Simulation summary

1. Ca2ZnBi2 (space group Ibam, no. 72): HSE computed band-gap energy 0.0 eV
2. Ti8Bi (space group I4/mmm, no. 139): r²SCAN Fermi-level DOS including spin-orbit effects 1.02 per eV per atom